compound & space group & method & absolute value of the nuclear quadrupole coupling constant of oxygen [MHz] & position of the highest-frequency peak in the oxygen NQR spectrum [MHz] & V$_{zz}$(I) [×10²¹ V/m²] \\
\hline
Li$_4$Be$_3$(PO$_4$)$_3$I & P$\bar{4}$3n, cubic & r2SCAN & 5.84 & 1.72 & 0.00 \\